Computed values

Formula & Functional & Remark & ε$_∞$ & Static dielectric constant ε$_0$ \\
\hline
non-crystalline Hf-Nb-O (cation ratio Hf:Nb = 65:35) & r2SCAN+rVV10 & a learned potential made the glass & 4.74 & 22.2 \\
amorphous B37H32N31 at 2.618 g/cm³ & r2SCAN+rVV10 & a learned potential made the glass; the glass is under strong stress & 4.79 & 7.86 \\
amorphous Si66B34 oxynitride with 60% N & r2SCAN+rVV10 & a learned potential made the glass & 3.13 & 5.73 \\
non-crystalline ITZO (Zn:Sn:In = 38:33:29) & r2SCAN+rVV10 & a learned potential made the glass & 4.38 & 16.6 \\
non-crystalline germanium-tellurium-selenium (30 at.% Ge, 38 at.% Te and 32 at.% Se) & r2SCAN+rVV10 & a learned potential made the glass & 10.6 & 17.5 \\
non-crystalline arsenic-tellurium-selenium (37 at.% As, 17 at.% Te and 46 at.% Se) & r2SCAN+rVV10 & a learned potential made the glass & 9.98 & 15.8 \\
non-crystalline Si$_{36.5}$O$_{44.4}$N$_{19}$ & r2SCAN+rVV10 & a learned potential made the glass; the cells have voids & 2.63 & 4.98 \\
non-crystalline Sc-Ti-Zr-La-O (cation ratio Sc:Ti:Zr:La = 29:27:25:19) & r2SCAN+rVV10 & a learned potential made the glass & 4.61 & 24.0 \\
amorphous N50Si50 at 3.029 g/cm³ & r2SCAN+rVV10 & a learned potential made the glass & 6.17 & 11.4 \\
non-crystalline IZO (In:Zn = 68:32) & r2SCAN+rVV10 & a learned potential made the glass & 4.55 & 15.1 \\
non-crystalline Hf-Zr-Al-O (cation ratio Hf:Zr:Al = 40:35:25) & r2SCAN+rVV10 & a learned potential made the glass & 4.15 & 18.0 \\
amorphous Ta59Ba23Si18 oxide & r2SCAN+rVV10 & a learned potential made the glass & 3.62 & 14.8 \\
non-crystalline Sn-Zn-Ge-O (cation ratio Sn:Zn:Ge = 48:37:15) & r2SCAN+rVV10 & a learned potential made the glass & 4.14 & 16.4 \\
non-crystalline Si-Al-Ca-O (cation ratio Si:Al:Ca = 59:31:10) & r2SCAN+rVV10 & a learned potential made the glass & 2.33 & 5.77 \\
non-crystalline Si$_{25.6}$La$_{7.6}$Zr$_5$O$_{40.2}$N$_{21.6}$ & r2SCAN+rVV10 & a learned potential made the glass & 3.63 & 12.8 \\
amorphous Al66La34 oxide & r2SCAN+rVV10 & a learned potential made the glass & 3.39 & 15.9 \\
non-crystalline Ga-Zn-O (cation ratio Ga:Zn = 65:35) & r2SCAN+rVV10 & a learned potential made the glass & 3.70 & 12.2 \\
non-crystalline (Zr$_{0.66}$Ti$_{0.34}$)O$_2$ & r2SCAN+rVV10 & a learned potential made the glass & 4.95 & 27.9 \\
non-crystalline silicon-arsenic-selenium (16 at.% Si, 22 at.% As and 62 at.% Se) & r2SCAN+rVV10 & a learned potential made the glass & 5.89 & 8.25 \\
non-crystalline Si$_{0.091}$B$_{0.909}$:H (34 at.% H, ρ = 1.976 g/cm³) & r2SCAN+rVV10 & a learned potential made the glass & 7.97 & 10.9 \\